First-principles data

PBEsol predicts that WMo2Ni (P4/mmm) has a formation energy from the elements of 0.12 eV per atom.

r2SCAN gives AgZn2AlO4 (I-42m) a C11 of 186 GPa, a C12 of 140 GPa, a C13 of 126 GPa, a C33 of 143 GPa, a C44 of 40.6 GPa and a C66 of 59.0 GPa.

r2SCAN+rVV10 gives K2SrSnCl6 (R3) an energy above the convex hull of 58 meV atom⁻¹, a cohesive energy (E_coh) of 3.63 eV per atom, a crystallographic density D_x of 2.60 g/cm3 and a formation energy with SOC of -2.117 eV per atom.

vdW-DF2 predicts that Li2MoO4 (R-3) has a unit cell dimension a of 14.543 angstrom and a c of 9.702 angstrom. In experiments on it, a = 14.33, c = 9.584 Å.

r2SCAN+U predicts that neutral Va(O) in CoAl3O6 (R3) (O-rich) has an E_f of 5.24 eV.

HSE06 gives half-Heusler HfPdSn(100) surface (top layer Pd, then HfSn, from the bulk band edges) a conduction band minimum below the vacuum level of 3.66 eV.

r2SCAN with HSE06 band edges gives Va(B) in LiGeBO4 (I-4) (remark: further charges may be stable) a (3+/+) defect level above the top of the valence band of 0.31 eV, a (3+/+) defect level below the bottom of the conduction band of 6.47 eV, a (+/0) defect level above the top of the valence band of 2.36 eV, a (+/0) defect level below the bottom of the conduction band of 4.42 eV, a (0/-) defect level above the top of the valence band of 2.75 eV and a (0/-) defect level below the bottom of the conduction band of 4.03 eV.

r2SCAN predicts that ZrCo4Ga (F-43m) has a crystallographic density D_x of 8.35 g/cm3.